CoAl₄ (R3̄m, no. 166) by DFT-LDA => conventional cell volume (hexagonal axes) 212.6 Å³, number of atoms in the cell 15, volume per atom 14.17 Å³
ZrOTe (P4/nmm) by MACE-MPA-0+D3(BJ) (machine-learned potential) (remark: doubtful: it relaxed to a cell whose proportions differ from the given one's by over 8%) => unit cell volume 107.5 Å³, number of formula units Z 2